Task: estimate the PET-MAD-S 1.6 (machine-learned potential) result for Ir3Rh (#139).
Answer: unit cell volume 113.0 Å³, number of atoms in the cell 8 and volume per atom 14.13 Å³

Task: estimate the r2SCAN+rVV10 result for AgAuAlGaSe4 (#82).
Answer: unit cell volume (Z = 2) 386.8 Å³

Task: estimate the PBEsol result for Ti2Ga (#63).
Answer: unit cell volume 189.0 Å³ and number of formula units Z 4

Q: What does SCAN+rVV10 give for Sr2RuN2 (#139)?
A: The unit cell volume (Z = 2) is 190.3 Å³.

Task: estimate the r2SCAN+U result for LiFeO2 (#186).
Answer: unit cell volume (Z = 4) 147.5 Å³ and volume per atom 9.220 Å³

Q: What does HSE06 give for Tl2Sr2Pb2Mg3Ge4S16 (I-42d)?
A: The unit cell volume is 2877 Å³, the number of formula units Z is 4 and the volume per atom is 24.80 Å³.

Q: What does HSE06 give for SrCoRuGe2 (#119)?
A: The unit cell volume is 183.5 Å³, the number of formula units Z is 2 and the volume per atom is 18.35 Å³.

Q: What does GFN1-xTB (tight binding) give for GaB3NP3 (Pm)?
A: The unit cell volume is 101.9 Å³ and the number of atoms in the cell is 8.